Computed values

formula, space group, functional, remark, magnetic moment [μB per formula unit]
vacancy-ordered double perovskite Br6Cs2Hf, -, r2SCAN+rVV10, -, 0.00
Pb2MgSe3 (lead magnesium selenide), "P-3m1, #164", r2SCAN+rVV10, -, 0.00
Ba-Ca compound BaCa6, "C2/m, #12", DFT-r2SCAN, -, 0.00
CaO2RuS, "P4/mmm, #123", DFT-PBE, doubtful; another spin order may be lower, 0.63